Simulation summary

crystal  symmetry  case  method  direction-averaged surface stress (tensile positive) [N/m]
Rh2MoO6 (rhodium molybdenum oxide)  P42/mnm  (001) surface plane, outermost layer Rh, subsurface 2 O  r²SCAN  -0.1
InNb3S6  P63/mcm  (0001) surface, ending in half a plane of In over 3 S  r²SCAN  -0.7
Ti3Si  P42/n  (001) surface, ending in Ti (out of TiSi) over Si (out of TiSi) and Ti  r²SCAN  1.0
intermetallic HoIr2(311) slab  Fd-3m  outermost layer a half layer of Ir, subsurface Ho  r²SCAN  2.8
intermetallic PdPb2(211) slab  I4/mcm  outermost layer Pd, subsurface Pb  r²SCAN  1.2
TaFeRu2  Fm-3m  (111) surface, ending in half a plane of Fe over Ru  r²SCAN  1.9
Ge4TeSe3(11-20) slab  R3m  outermost layer a half layer of Ge2Se2, subsurface Ge2TeSe  r2SCAN+rVV10  0.3
intermetallic Mg2Pd3Sn(10-10) slab  P-3m1  outermost layer MgPd, subsurface PdSn  r²SCAN  1.2
cubic antiperovskite Mg3SbN(110) slab  -  outermost layer a half layer of Mg, subsurface MgSbN  r²SCAN  -0.4
anti-Th3P4-type Tb4Bi3(110) slab  -  outermost layer a half layer of Tb, subsurface Bi  r2SCAN+rVV10  0.4
MgBr2 (magnesium bromide)  P-3m1  (01-13) surface plane, outermost layer Br, subsurface Mg  r2SCAN+rVV10  0.2
NaTi5Se8 (sodium titanium selenide)  C2/m  (20-1) surface plane, outermost layer a half layer of Na, subsurface Se  r²SCAN  0.0
Cu3Au-type ScIr3(100) slab  -  outermost layer a half layer of Ir, subsurface ScIr  r²SCAN  1.4
intermetallic CaRh2Sn2(101) slab  P4/nmm  outermost layer a half layer of Ca, subsurface RhSn  r²SCAN  0.1
Heusler ScPd2Al(110) slab  -  outermost layer ScPd2Al, subsurface ScPd2Al  r²SCAN  2.2
CaLa5Te6  C2/m  (10-1) surface, ending in CaLa5Te6 over CaLa5Te6  r2SCAN+rVV10  1.2
D8₈ Mn5Si3(0001) slab  -  outermost layer a half layer of Mn, subsurface Mn3Si3  r²SCAN  0.2
Mg2Ni3P (magnesium nickel phosphide)  R-3m  (01-12) surface plane, outermost layer a half layer of NiP, subsurface Mg  r²SCAN  1.5
AgAsSe(100) slab  P21  outermost layer Ag, subsurface As  r²SCAN  -0.7
SrMnAsF(101) slab  P4/nmm  outermost layer Sr, subsurface MnF  r²SCAN  -0.1
TiGe2  P6222  (11-21) surface, ending in TiGe2 over TiGe2 and TiGe2  r²SCAN  0.8
Ti4CN3  R-3m  (01-15) surface, ending in half a plane of N over Ti, N, Ti and C  r²SCAN  2.2
intermetallic MgIn8(301) slab  I4/mmm  outermost layer MgIn8, subsurface MgIn8  r²SCAN  0.4
ReB2-type WB2(10-10) slab  P63/mmc  outermost layer WB2, subsurface WB2  r²SCAN  -3.4